Simulation summary

1. Ga1 Hg2 Na1 S4 (space group Ama2): PBEsol theoretical bandgap energy 0.37 eV
2. Mg3MoO6 (space group R3), (11-20) surface, ending in O over 2 O, from the bulk band edges: r2SCAN E_vac − E_CBM 5.04 eV
3. Y3AuN (space group Pm-3m): r2SCAN CIE L* 72, a* coordinate in CIELAB color space -5, b* (CIELAB color) -3, C*ab 6
4. Al4 In1 Ti5 (space group P4/mmm): PBEsol frequency of the lowest Γ-point optical mode (negative values denote imaginary frequencies) 71.23 cm^-1, phonon-limited basal-plane resistivity at 300 K 16.86 μΩ·cm, phonon-limited resistivity along the c axis at 300 K 59.55 μΩ·cm, EPC constant λ 0.387, 300 K electron mean free path 5.327 nm